DFT results

compound; space group; method; remark; result
Li3NdHo2Te6; C2/m, No. 12; r2SCAN+rVV10 shifted to the HSE06 gap; 4f levels left out; "calculated onset energy in excess of the band gap E_g 1.25 eV; photon energy hν at the 10 per micron onset of direct absorption 2.82 eV; absorption coefficient at 589 nm from direct transitions 0.00 per μm; photovoltaic efficiency limit of a 0.5 μm film from direct optical transitions 5.0 %"
RbIrSe2; P-3m1, No. 164; r2SCAN+rVV10 shifted to the HSE06 gap; -; "calculated onset energy in excess of the band gap E_g 0.21 eV; photon energy hν at the 10 per micron onset of direct absorption 2.60 eV; absorption coefficient at 589 nm from direct transitions 0.00 per μm; photovoltaic efficiency limit of a 0.5 μm film from direct optical transitions 15.9 %"
Ba4Co3NbO12; P1, No. 1; r2SCAN+U shifted to the HSE06 gap; -; "calculated onset energy in excess of the band gap E_g 0.02 eV; photon energy hν at the 10 per micron onset of direct absorption 3.18 eV; absorption coefficient at 589 nm from direct transitions 0.00 per μm; photovoltaic efficiency limit of a 0.5 μm film from direct optical transitions 10.7 %"
K2LiNp2S6; C2/m, No. 12; r2SCAN+rVV10 shifted to the HSE06 gap; -; "calculated onset energy in excess of the band gap E_g 0.02 eV; photon energy hν at the 10 per micron onset of direct absorption 1.01 eV; absorption coefficient at 589 nm from direct transitions 4.0 per μm; photovoltaic efficiency limit of a 0.5 μm film from direct optical transitions 30.5 %"
FrLiMgPo2; I-4m2, No. 119; r2SCAN+rVV10 shifted to the HSE06 gap; -; "calculated onset energy in excess of the band gap E_g 0.05 eV; photon energy hν at the 10 per micron onset of direct absorption 3.32 eV; absorption coefficient at 589 nm from direct transitions 0.00 per μm; photovoltaic efficiency limit of a 0.5 μm film from direct optical transitions 18.7 %"
Tl5ScS4; C2/m, No. 12; r2SCAN+rVV10 shifted to the HSE06 gap; -; "calculated onset energy in excess of the band gap E_g 1.28 eV; photon energy hν at the 10 per micron onset of direct absorption 2.23 eV; absorption coefficient at 589 nm from direct transitions 2.7 per μm; photovoltaic efficiency limit of a 0.5 μm film from direct optical transitions 5.8 %"
MgRh2IrO6; R3, No. 146; r2SCAN shifted to the HSE06 gap; -; "calculated onset energy in excess of the band gap E_g 0.04 eV; photon energy hν at the 10 per micron onset of direct absorption 1.81 eV; absorption coefficient at 589 nm from direct transitions 27 per μm; photovoltaic efficiency limit of a 0.5 μm film from direct optical transitions 26.2 %"
Bi2MoO6; P4_2/mnm, No. 136; r2SCAN shifted to the HSE06 gap; -; "calculated onset energy in excess of the band gap E_g 0.21 eV; photon energy hν at the 10 per micron onset of direct absorption 2.04 eV; absorption coefficient at 589 nm from direct transitions 13 per μm; photovoltaic efficiency limit of a 0.5 μm film from direct optical transitions 22.9 %"
NaIrF6; R-3, No. 148; r2SCAN shifted to the HSE06 gap; -; "calculated onset energy in excess of the band gap E_g 0.00 eV; photon energy hν at the 10 per micron onset of direct absorption 2.04 eV; photovoltaic efficiency limit of a 0.5 μm film from direct optical transitions 8.0 %"
LaCuNb2O7Cl; P4/mmm; r2SCAN shifted to the HSE06 gap; -; "calculated onset energy in excess of the band gap E_g 0.07 eV; photon energy hν at the 10 per micron onset of direct absorption 2.83 eV; absorption coefficient at 589 nm from direct transitions 0.00 per μm; photovoltaic efficiency limit of a 0.5 μm film from direct optical transitions 10.3 %"
Ag4MnSb2S6; P21/c; r2SCAN shifted to the HSE06 gap; -; "calculated onset energy in excess of the band gap E_g 0.18 eV; photon energy hν at the 10 per micron onset of direct absorption 2.74 eV; absorption coefficient at 589 nm from direct transitions 0.00 per μm; photovoltaic efficiency limit of a 0.5 μm film from direct optical transitions 15.5 %"
MgRhPuO6; P-31c, No. 163; r2SCAN shifted to the HSE06 gap; -; "calculated onset energy in excess of the band gap E_g 0.14 eV; photon energy hν at the 10 per micron onset of direct absorption 2.07 eV; absorption coefficient at 589 nm from direct transitions 13 per μm; photovoltaic efficiency limit of a 0.5 μm film from direct optical transitions 21.8 %"
CoPdO3; R-3, No. 148; r2SCAN+U shifted to the HSE06 gap; -; "calculated onset energy in excess of the band gap E_g 0.01 eV; photon energy hν at the 10 per micron onset of direct absorption 2.46 eV; absorption coefficient at 589 nm from direct transitions 0.00 per μm; photovoltaic efficiency limit of a 0.5 μm film from direct optical transitions 16.6 %"
Na2Al2ZrS6; C2/m, No. 12; r2SCAN shifted to the HSE06 gap; -; "calculated onset energy in excess of the band gap E_g 0.36 eV; photon energy hν at the 10 per micron onset of direct absorption 3.23 eV; absorption coefficient at 589 nm from direct transitions 0.00 per μm; photovoltaic efficiency limit of a 0.5 μm film from direct optical transitions 6.1 %"
Ac2NiNpO8; P-1, No. 2; r2SCAN+U shifted to the HSE06 gap; -; "calculated onset energy in excess of the band gap E_g 0.15 eV; photon energy hν at the 10 per micron onset of direct absorption 3.43 eV; absorption coefficient at 589 nm from direct transitions 0.00 per μm; photovoltaic efficiency limit of a 0.5 μm film from direct optical transitions 8.5 %"
CsIrTeO6; Imma; r2SCAN shifted to the HSE06 gap; -; "calculated onset energy in excess of the band gap E_g 0.14 eV; photon energy hν at the 10 per micron onset of direct absorption 1.72 eV; photovoltaic efficiency limit of a 0.5 μm film from direct optical transitions 28.9 %"